With r²SCAN+rVV10, we obtain for Rb2MoSe2S [C2/m] a ΔE to next VB (same spin) of 1.23 eV.

Calculations on Na3PaCl7 [Cm, #8] with r²SCAN+rVV10 yield a ΔE to next VB (same spin) of 2.21 eV and an absolute VBM↑–VBM↓ separation of 2.22 eV.

With r²SCAN+U, we obtain for CeP5O14 [Pmna, #53] a ΔE to next VB (same spin) of 0.00 eV and an absolute VBM↑–VBM↓ separation of 2.91 eV.

Calculations on AgPdO(PO4) [P-1, #2] with r2SCAN yield a ΔE to next VB (same spin) of 0.01 eV.